Formula	Space group	Functional	Unit cell volume (48 atoms) [Å³]	Volume per atom [Å³]
HfSnZr2O6Se2	Fmm2	PBEsol	736.2	15.34